Computed values

Q: What does PBEsol + spin-orbit coupling give for KAu5 (P6/mmm)?
A: The T_c (μ* = 0.10) is 0.00 K and the T_c (μ* = 0.16) is 0.00 K.

Q: What does r2SCAN give for ordered Hf0.5Ti0.5N (R-3m)?
A: The T_c (μ* = 0.10) is 14 K and the T_c (μ* = 0.16) is 7.9 K.

Task: estimate the r2SCAN result for TiAs2 (Pnnm).
Answer: T_c (μ* = 0.10) 0.00 K and T_c (μ* = 0.16) 0.00 K

Q: What does PBEsol + spin-orbit coupling give for Y3NiPt2Zn3 (P-62m)?
A: The T_c (μ* = 0.10) is 2.3 K and the T_c (μ* = 0.16) is 0.86 K.

Q: What does PBEsol + spin-orbit coupling give for ordered YSb0.2P0.8 (R-3m)?
A: The T_c (μ* = 0.10) is 0.00 K and the T_c (μ* = 0.16) is 0.00 K.

Q: What does r2SCAN give for NiPd3Si4 (P21/m)?
A: The T_c (μ* = 0.10) is 0.30 K and the T_c (μ* = 0.16) is 0.00 K.

Task: estimate the r2SCAN result for YbAuBi (P63mc).
Answer: T_c (μ* = 0.10) 0.00 K and T_c (μ* = 0.16) 0.00 K